Calculated properties

r²SCAN+rVV10 predicts that Ba6P2I3Br (space group C2/m) has a modulus of rigidity of 15.8 GPa, a Young's modulus of elasticity of 40.5 GPa, a lateral contraction ratio ν of 0.28, a ρ_calc of 4.79 g/cc, a modulus of hydrostatic compression of 30.5 GPa and an A^U of 2.5.

r2SCAN gives ZrTiMoPt (space group F-43m) an interband part of Im ε(ω) at a photon energy of 3 eV of 20 and an interband part of Im ε(ω) at a photon energy of 5 eV of 11.